According to r2SCAN with HSE06 band edges, the point defect S_i in perovskite CaZrS3 (space group Pnma, orthorhombic) has an ε(3+/2+) − E_v of 0.17 eV, an E_c − ε(3+/2+) of 1.86 eV, an ε(2+/0) − E_v of 0.58 eV, an E_c − ε(2+/0) of 1.45 eV, an ε(0/2-) − E_v of 1.93 eV and an E_c − ε(0/2-) of 0.09 eV.